Simulation summary

r2SCAN+U+rVV10 predicts that Cu₃Si₄O₁₀(OH)₂ (#2) (remark: the magnetic order is undecided) has a largest atomic moment of 0.75 μB, a magnetisation of 0.05 T and a lead of parallel spins over the best other order of -3 meV per magnetic atom.
r2SCAN+U+rVV10 predicts that Cr₇SbO₁₂ (#148) has a largest atomic moment of 2.40 μB, a magnetisation of 0.00 T and a lead of parallel spins over the best other order of -54.6 meV per magnetic atom.
r²SCAN predicts that Ta2O3F3 (Pmmn) has a largest atomic moment of 0.16 μB, a magnetisation of 0.00 T, a size of the spin polarisation at Fermi level of 0.00 % and a lead of parallel spins over the best other order of -10.1 meV per magnetic atom.
r²SCAN predicts that pyrochlore nickel(III) fluoride has a largest atomic moment of 1.42 μB, a magnetisation of 0.20 T, a size of the spin polarisation at Fermi level of 68 % and a lead of parallel spins over the best other order of 4 meV per magnetic atom.
r²SCAN gives Nb₅Co₄Ge (#12) (remark: the magnetic order is undecided) a largest atomic moment of 1.99 μB, a magnetisation of 0.23 T, a size of the spin polarisation at Fermi level of 5 % and a lead of parallel spins over the best other order of -4 meV per magnetic atom.
r²SCAN predicts that La₂BC (#11) (remark: the magnetic order is undecided) has a largest atomic moment of 0.03 μB, a magnetisation of 0.03 T and a size of the spin polarisation at Fermi level of 13 %.
r2SCAN+U predicts that CaCuMn2Tc4O12 (Immm) has a largest atomic moment of 4.15 μB, a magnetisation of 0.00 T and a lead of parallel spins over the best other order of -176 meV per magnetic atom.
HSE06 gives Ni₂HfO₃(O₂) (#58) a largest atomic moment of 1.69 μB, a magnetisation of 0.00 T and a lead of parallel spins over the best other order of -8 meV per magnetic atom.